{"compound": "Ba4Fe2S4I5", "space_group": "I4/m", "system": "absolute temperature 300 K", "method": "r2SCAN+rVV10", "phonon frequency below which 50% of the heat is carried for a grain size of 100 nm [cm-1]": 44, "phonon frequency below which 90% of the heat is carried for a grain size of 100 nm [cm-1]": 172}
{"compound": "Sc4TiO4Se4", "space_group": "C2/m", "method": "r2SCAN shifted to the HSE06 gap", "real part of the refractive index for E ∥ b at 589 nm": 2.77, "refractive index (589 nm, 17° from c)": 2.95, "index of refraction at 44° to the a-axis for a wavelength of 589 nm": 3.29}
{"compound": "SrMg2Au4Zn", "space_group": "R-3m", "method": "r²SCAN", "5d orbital population per Au atom (occupied states)": 9.8, "DOS-weighted average of E − E_F over occupied Au 5d states [eV]": -4.88, "3d orbital population per Zn atom (occupied states)": 10, "DOS-weighted average of E − E_F over occupied Zn 3d states [eV]": -7.81}
{"compound": "LiAgPa2O6", "space_group": "R3", "method": "r2SCAN shifted to the HSE06 gap", "direct optical absorption onset E_onset at 1 μm⁻¹ [eV]": 4.54, "calculated E_onset − E_g [eV]": 0.33, "direct optical absorption onset E_onset at 10 μm⁻¹ [eV]": 4.95, "direct absorption coefficient at 589 nm [per μm]": 0.00, "theoretical maximum power conversion efficiency of a 0.5 μm thick solar cell from direct absorption [%]": 0.0}
{"compound": "Ba2ScRuO6", "space_group": "Fm-3m", "method": "r²SCAN", "bulk modulus B [GPa]": 161}
{"compound": "Sr2ZnGa", "space_group": "P4/mmm", "method": "r²SCAN", "principal EFG component V_zz at the Sr site [×10²¹ V/m²]": -0.57, "asymmetry parameter of the electric field gradient at Sr": 0.00, "modulus of the strontium nuclear quadrupole coupling e²Qq/h [MHz]": 4.21, "highest NQR transition frequency for Sr [MHz]": 0.702, "principal EFG component V_zz at the Zn site [×10²¹ V/m²]": 1.07, "asymmetry parameter of the electric field gradient at Zn": 0.00}
{"compound": "cubic perovskite RbCdF3", "method": "r²SCAN", "Pugh's ratio B/G": 2.49, "compressional wave velocity [km/s]": 4.53, "S-wave velocity V_S [km/s]": 2.32, "mean acoustic wave velocity [km/s]": 2.60, "T_Debye [K]": 299, "minimum phonon thermal conductivity [W/mK]": 0.76, "experiment": "longitudinal speed of sound 4.387 km/s (perovskite (cubic), 298 K, Hill average from single-crystal constants, ultrasonic pulse), transverse speed of sound 2.274 km/s (perovskite (cubic), 298 K, Hill average from single-crystal constants, ultrasonic pulse), Debye temperature 294.5 K (perovskite (cubic), 298 K, from elastic constants, from room-temperature elastic constants, Hill average)"}
{"compound": "SnGe3O4", "space_group": "P1", "method": "rVV10", "lowest optical-branch frequency at the BZ center (negative for an imaginary mode) [cm-1]": 88.24}
{"compound": "LiCdSeCl", "space_group": "R3m", "method": "PBEsol", "lowest optical-branch frequency at the BZ center (negative for an imaginary mode) [cm-1]": 52.84, "orientation-averaged phonon thermal conductivity at 300 K [W/mK]": 3.434, "lattice thermal conductivity perpendicular to the c axis at 300 K [W/mK]": 3.907, "lattice contribution to the c-axis thermal conductivity at 300 K [W/mK]": 2.490, "orientation-averaged phonon thermal conductivity at 300 K for isotopically pure material [W/mK]": 3.483, "mean clamped-ion dielectric constant": 4.673}
{"compound": "Ag6MnF12", "space_group": "R-3", "method": "r2SCAN+U", "magnetic moment [μB per atom]": 0.05}
{"compound": "CeNi9Si4", "space_group": "I4/mcm", "method": "r²SCAN", "5d orbital population per Ce atom (occupied states)": 2.5, "DOS-weighted average of E − E_F over occupied Ce 5d states [eV]": -3.13, "4f orbital population per Ce atom (occupied states)": 1.1, "DOS-weighted average of E − E_F over occupied Ce 4f states [eV]": -0.55, "3d orbital population per Ni atom (occupied states)": 8.9, "DOS-weighted average of E − E_F over occupied Ni 3d states [eV]": -2.28}
{"compound": "NiAgCu2", "space_group": "P2/m", "method": "r²SCAN", "density of states within about 0.2 eV of the Fermi energy [states/eV per atom]": 0.479, "average electron speed at the Fermi level [10⁵ m/s]": 5.364}
{"compound": "Zn3(TeO3)2Cl2", "space_group": "C2/m", "method": "r2SCAN+rVV10", "ΔE_hull [meV/atom]": 46, "atomisation energy per atom [eV atom⁻¹]": 3.64, "mass density [g/cm3]": 4.65, "formation energy with SOC [eV atom⁻¹]": -1.341}
{"compound": "a-Hf2La2O7/gallium nitride interface", "method": "r²SCAN", "remark": "a learned potential made the glass", "gate dielectric density [g/cm3]": 7.39, "ion-clamped dielectric constant of the insulator": 4.08}
{"compound": "stibioclaudetite (SbAsO3)", "space_group": "P21/c", "system": "oxygen-site vacancy (VO), at (0.14, 0.21, 0.57) on a 4e lattice site", "method": "r2SCAN+rVV10 with HSE06 band edges", "remark": "further charges may be stable", "PL band width W(300 K) for electron capture by the +2 state [eV]": 0.73}
{"compound": "PbCd2SeTe2(010) surface", "space_group": "Cm", "system": "t_film = 4.5 Å", "method": "PBEsol", "surface ionization energy [eV]": 5.36}